Calculated properties

Mn4O3F2 [Pmma]
functional: r²SCAN+U
unit cell volume (Z = 2): 232.4 Å³